First-principles data

Within r2SCAN+rVV10, C8H10CdK2N2 [C2/c] is found to have a mean K Bader volume of 21.0 Å3, a mean Cd Bader volume of 18.8 Å3, a mean C Bader volume of 18.7 Å3, a mean N Bader volume of 20.5 Å3 and a mean H Bader volume of 5.3 Å3.

Within r2SCAN, ZrRhPdGa [I-4m2] is found to have a mean Zr Bader volume of 12.6 Å3, a mean Rh Bader volume of 18.7 Å3, a mean Pd Bader volume of 17.9 Å3 and a mean Ga Bader volume of 14.2 Å3.

froodite (PdBi2) was studied in r2SCAN, where its mean Pd Bader volume equals 19.2 Å3 and its mean Bi Bader volume equals 28.9 Å3.

Within r2SCAN+U, Ni3OF5 [P21] is found to have a mean Ni Bader volume of 8.6 Å3, a mean O Bader volume of 12.5 Å3 and a mean F Bader volume of 12.2 Å3.

Zr2Ru5GaSi2 [P4/mbm] was studied in r2SCAN, where its mean Zr Bader volume equals 13.1 Å3, its mean Ru Bader volume equals 18.4 Å3, its mean Ga Bader volume equals 12.8 Å3 and its mean Si Bader volume equals 9.6 Å3.

Within r2SCAN+rVV10, Ho3NTe3 [P21/c] is found to have a mean Ho Bader volume of 16.7 Å3, a mean N Bader volume of 16.1 Å3 and a mean Te Bader volume of 42.0 Å3.

YNi2SbO6 [R3] was studied in r2SCAN+U, where its mean Y Bader volume equals 12.3 Å3, its mean Ni Bader volume equals 9.2 Å3, its mean Sb Bader volume equals 9.2 Å3 and its mean O Bader volume equals 12.6 Å3.

K2Sn3Br8 [C2/m] was studied in r2SCAN+rVV10, where its mean K Bader volume equals 22.2 Å3, its mean Sn Bader volume equals 23.6 Å3 and its mean Br Bader volume equals 42.0 Å3.

Within r2SCAN, Y2TaIr4Ga3 [P-4m2] is found to have a mean Y Bader volume of 15.3 Å3, a mean Ta Bader volume of 15.4 Å3, a mean Ir Bader volume of 24.4 Å3 and a mean Ga Bader volume of 13.6 Å3.

Fe4Rh3Pd [P4/mmm] was studied in r2SCAN, where its mean Fe Bader volume equals 10.5 Å3, its mean Rh Bader volume equals 16.7 Å3 and its mean Pd Bader volume equals 16.3 Å3.

NaMn(SO4)2 [C2/m] was studied in r2SCAN+U, where its mean Na Bader volume equals 8.9 Å3, its mean Mn Bader volume equals 7.8 Å3, its mean S Bader volume equals 3.5 Å3 and its mean O Bader volume equals 15.1 Å3.

CrPd9In2 [P4/mmm] was studied in r2SCAN, where its mean Cr Bader volume equals 10.7 Å3, its mean Pd Bader volume equals 16.3 Å3 and its mean In Bader volume equals 14.5 Å3.

La3RuAg [Pnma] was studied in r2SCAN, where its mean La Bader volume equals 27.2 Å3, its mean Ru Bader volume equals 30.7 Å3 and its mean Ag Bader volume equals 36.1 Å3.

Rb2PaSnSe4 [P2/m] was studied in r2SCAN+rVV10, where its mean Rb Bader volume equals 28.8 Å3, its mean Pa Bader volume equals 22.0 Å3, its mean Sn Bader volume equals 24.3 Å3 and its mean Se Bader volume equals 37.5 Å3.

Na2C6O6S2Cl4·2H2O [P21/c] was studied in r2SCAN+rVV10, where its mean Na Bader volume equals 8.6 Å3, its mean H Bader volume equals 2.0 Å3, its mean C Bader volume equals 9.1 Å3, its mean O Bader volume equals 17.6 Å3, its mean S Bader volume equals 5.0 Å3 and its mean Cl Bader volume equals 24.9 Å3.

Within r2SCAN, LaRu2GeP [I4mm] is found to have a mean La Bader volume of 20.7 Å3, a mean Ru Bader volume of 17.5 Å3, a mean Ge Bader volume of 17.2 Å3 and a mean P Bader volume of 16.8 Å3.

Within r2SCAN, EuMgPb [Pnma] is found to have a mean Eu Bader volume of 24.1 Å3, a mean Mg Bader volume of 9.7 Å3 and a mean Pb Bader volume of 53.6 Å3.

TiSi2O6 [Pbca] was studied in r2SCAN, where its mean Ti Bader volume equals 7.0 Å3, its mean Si Bader volume equals 2.7 Å3 and its mean O Bader volume equals 15.2 Å3.

Cs3CrBr6 [P21/c] was studied in r2SCAN+U+rVV10, where its mean Cs Bader volume equals 39.7 Å3, its mean Cr Bader volume equals 10.2 Å3 and its mean Br Bader volume equals 40.8 Å3.

Within r2SCAN, YPd3Ga2 [P63/mmc] is found to have a mean Y Bader volume of 14.7 Å3, a mean Pd Bader volume of 19.5 Å3 and a mean Ga Bader volume of 14.7 Å3.

Tl4N2Br5 [C2/m] was studied in r2SCAN+rVV10, where its mean Tl Bader volume equals 29.3 Å3, its mean N Bader volume equals 14.7 Å3 and its mean Br Bader volume equals 35.0 Å3.

V4AuZnC2 [P-6m2] was studied in r2SCAN, where its mean V Bader volume equals 9.4 Å3, its mean Au Bader volume equals 20.5 Å3, its mean Zn Bader volume equals 17.4 Å3 and its mean C Bader volume equals 10.5 Å3.

C12H19NO6 [P21] was studied in r2SCAN+rVV10, where its mean C Bader volume equals 8.2 Å3, its mean H Bader volume equals 5.6 Å3, its mean O Bader volume equals 14.2 Å3 and its mean N Bader volume equals 11.3 Å3.

Within r2SCAN+rVV10, HgPaSnI6 [P-31c] is found to have a mean Hg Bader volume of 41.2 Å3, a mean Pa Bader volume of 22.8 Å3, a mean Sn Bader volume of 25.0 Å3 and a mean I Bader volume of 52.5 Å3.